Calculated properties

| Compound | Space group | Method | Degree of transport spin polarisation [%] |
|---|---|---|---|
| NaV2Cl6 | C2/m, No. 12 | r2SCAN+U | 100 |